Q: What does hybrid DFT (HSE06) give for ordered Rb0.5K0.5Cl (space group Fm-3m, No. 225)?
A: The wavenumber of the lowest-lying optical phonon at the Brillouin zone centre (negative if imaginary) is 88.52 cm⁻¹.

Task: estimate the PET-OMat-S (machine-learned potential) result for alpha-Sr2VO4 (space group I4/mmm) (+2% biaxial strain in the (001) plane).
Answer: wavenumber of the lowest-lying optical phonon at the Brillouin zone centre (negative if imaginary) 83.77 cm⁻¹

Task: estimate the PET-OMat-S (machine-learned potential) result for MgPb2SnS4 (space group P2/m) (-1.2% uniaxial strain along [100]).
Answer: wavenumber of the lowest-lying optical phonon at the Brillouin zone centre (negative if imaginary) 33.56 cm⁻¹

Q: What does DFT (r2SCAN) give for Ag2CdS4Si (space group I-42m, No. 121)?
A: The wavenumber of the lowest-lying optical phonon at the Brillouin zone centre (negative if imaginary) is 35.90 cm⁻¹, the direction-averaged lattice contribution to the thermal conductivity at 300 K is 0.650 W/(m K) and the direction-averaged lattice contribution to the thermal conductivity at 300 K with every element isotopically pure is 0.651 W/(m K).

Q: What does PET-OMAD-S+D3(BJ) (machine-learned potential) give for AlBrI2 (space group Cm)?
A: The wavenumber of the lowest-lying optical phonon at the Brillouin zone centre (negative if imaginary) is 34.30 cm⁻¹.

Q: What does DFT (PBEsol) give for Bi2CaHfO6 (space group R3, No. 146) (-3.6% (0001) biaxial strain)?
A: The wavenumber of the lowest-lying optical phonon at the Brillouin zone centre (negative if imaginary) is 88.43 cm⁻¹.

Q: What does DFT (r2SCAN) give for Mo2Co3Ag (space group P-6m2) (on the lattice of Mo2Co3Ni)?
A: The wavenumber of the lowest-lying optical phonon at the Brillouin zone centre (negative if imaginary) is 65.93 cm⁻¹.

Q: What does DFT (r2SCAN) give for AuBr2ClNa4 (space group P2/m, No. 10)?
A: The wavenumber of the lowest-lying optical phonon at the Brillouin zone centre (negative if imaginary) is 44.40 cm⁻¹, the relative permittivity ε_r (electronic contribution, averaged over directions) is 3.284 and the mean long-wavelength refractive index is 1.812.

Task: estimate the DFT (PBEsol) result for K2NbO6Ta (space group Imm2, No. 44).
Answer: wavenumber of the lowest-lying optical phonon at the Brillouin zone centre (negative if imaginary) -29.90 cm⁻¹, relative permittivity ε_r (electronic contribution, averaged over directions) 5.588 and mean long-wavelength refractive index 2.364
In the lab, KTa0.5Nb0.5O3 (alloy) shows a refractive index of 2.275 (film, at 488 nm).

Q: What does DFT (PBEsol) give for Mg2SSe2Zn (space group P3m1, No. 156) (same cell size and shape as Cd2ZnSSe2)?
A: The wavenumber of the lowest-lying optical phonon at the Brillouin zone centre (negative if imaginary) is 31.49 cm⁻¹.

Q: What does DFT (PBEsol) give for Cd2MgSe3 (space group Cmc2_1, No. 36) (+2% (001) biaxial strain)?
A: The wavenumber of the lowest-lying optical phonon at the Brillouin zone centre (negative if imaginary) is 38.04 cm⁻¹.

Q: What does DFT (LDA) give for Ag5Sr (space group F-43m, No. 216) (at 0.5 GPa)?
A: The wavenumber of the lowest-lying optical phonon at the Brillouin zone centre (negative if imaginary) is 62.02 cm⁻¹.

Q: What does MACE-MPA-0 (machine-learned potential) give for La6LuO2Sc (space group Fm-3m, No. 225)?
A: The wavenumber of the lowest-lying optical phonon at the Brillouin zone centre (negative if imaginary) is -25.40 cm⁻¹.

Q: What does MACE-MPA-0 (machine-learned potential) give for AgCu5Sn2 (space group Amm2, No. 38)?
A: The wavenumber of the lowest-lying optical phonon at the Brillouin zone centre (negative if imaginary) is 54.40 cm⁻¹.

Task: estimate the SevenNet-0 (machine-learned potential) result for AlAs2In6Sb5 (space group Cm, No. 8).
Answer: wavenumber of the lowest-lying optical phonon at the Brillouin zone centre (negative if imaginary) 34.59 cm⁻¹

Q: What does PET-OMat-S (machine-learned potential) give for CuSb3Ta2 (space group P-4m2, No. 115) (same cell size and shape as CuZr2Sb3)?
A: The wavenumber of the lowest-lying optical phonon at the Brillouin zone centre (negative if imaginary) is 78.88 cm⁻¹.